Computed values

According to r2SCAN with HSE06 band edges, Sc vacancy in YScO3 (Ibca) (site 8b at 0.25 0.25 0.25) (remark: further charges may be stable) has a PL FWHM (300 K, electron capture, initial charge -2) of 0.66 eV. According to r2SCAN with HSE06 band edges, a barium vacancy in Ba1 O3 Si1 (R-3m) (6c position, (x, y, z) = (0, 0, 0.21)) has a PL FWHM (300 K, electron capture, initial charge -1) of 0.79 eV. At the r2SCAN with HSE06 band edges level, S vacancy in Cu2BeSiS4 (I-42m) shows an emission FWHM at 300 K for hole capture in charge state -1 of 0.45 eV. According to r2SCAN with HSE06 band edges, fluorine substituting for oxygen in O9 Sc2 Se3 (P6<sub>3</sub>/m) (atomic position 12i: 0.17, 0.75, 0.58) has a PL FWHM (300 K, electron capture, initial charge +1) of 0.85 eV. According to r2SCAN with HSE06 band edges, manganese substituting for magnesium in Ga4 Mg1 O7 (C2/c) has an emission FWHM at 300 K for hole capture in charge state 0 of 0.69 eV. According to r2SCAN with HSE06 band edges, a hydrogen interstitial in zinc blende GeSi (F-43m) has an emission FWHM at 300 K for hole capture in charge state 0 of 0.19 eV. At the r2SCAN with HSE06 band edges level, magnesium substituting for indium in Al7 In1 N8 (Cm) (remark: further charges may be stable) shows a PL FWHM (300 K, electron capture, initial charge 0) of 0.52 eV. According to DFT-HSE06, a phosphorus self-interstitial in zinc blende AlP has an emission FWHM at 300 K for hole capture in charge state 0 of 0.51 eV. According to r2SCAN with HSE06 band edges, nitrogen substituting for oxygen in Cd1 K2 O2 (Pbcn) has an emission FWHM at 300 K for hole capture in charge state -1 of 0.48 eV.